Simulation summary

## AlP (aluminum monophosphide) (R-3m)
revTPSS results
unit cell volume (hexagonal axes): 254.2 Å³
number of atoms in the cell: 12

## B8 baria
r²SCAN results
unit cell volume: 82.09 Å³
number of formula units Z: 2

## Y3PdCu2 (P4/mmm)
r²SCAN results
cell volume V: 126.1 Å³
number of formula units Z: 1

## CsAlCl4 (caesium tetrachloroaluminate) (Pnma)
r2SCAN+rVV10 results
unit cell volume: 745.2 Å³
number of formula units Z: 4

## ordered Hf1.5Zr0.5Co (Pmc21)
r²SCAN results
volume of the unit cell (12 atoms): 216.9 Å³

## GeSiO4 (P21/c)
SevenNet-0 (machine-learned potential) results
volume of the unit cell: 106.0 Å³
number of formula units Z: 2

## Ta2Mo2S7Te (P3m1)
vdW-DF3-opt1 results
volume of the conventional unit cell: 231.4 Å³
number of atoms in the cell: 12

## Ru3Ni (P4/mmm)
MS-B86bl results
conventional cell volume: 51.27 Å³
number of atoms in the cell: 4

## Nowotny–Juza LiMgAs
MS-PBEl results
cell volume V (12 atoms): 239.3 Å³

## NaNO3 (nitrate of soda) (P-1)
r²SCAN results
unit cell volume (10 atoms): 127.4 Å³

## Rb2GeO3 (P21/c)
r²SCAN results
cell volume: 1441 Å³
number of atoms in the cell: 72

## AsPSe3 (P21/c)
r2SCAN+D4 results
unit cell volume (Z = 4): 525.2 Å³

## InAlTe3 (R-3)
PET-OMAD-S (machine-learned potential) results
unit cell volume (hexagonal axes): 872.6 Å³
number of atoms in the cell: 30
volume per atom: 29.09 Å³

## Ag2HgCd2 (I4/mmm)
r2SCAN+rVV10 results
cell volume V (Z = 2): 190.8 Å³

## copper(II) aluminate spinel
PBE results
conventional cell volume: 544.3 Å³
number of formula units Z: 8

## CdCl2·H2O (P-1)
HSE06+D3 results
cell volume V: 407.0 Å³
number of atoms in the cell: 24
volume per atom: 16.96 Å³